We ran DFT (r2SCAN) on Al2WO6 [P42/mnm] (at 300 K) and found that its lattice heat conductivity is 14 W/m-K, its κ_lat without phonon-isotope scattering is 14 W/m-K, its κ_L at 100 nm grain size is 8.2 W/m-K, its phononic thermal diffusivity is 4.7 mm²/s, its isochoric volumetric heat capacity is 2.93 MJ/(m³ K) and its heat-capacity-weighted anharmonic linewidth (% of frequency) is 1.5.
When MgHf2O5 [Cmcm, #63] (300 K) is calculated with DFT (r2SCAN), the κ_L,a is 13 W/m-K, the lattice thermal conductivity along the b axis is 9.1 W/m-K and the κ_lat (c axis) is 12 W/m-K.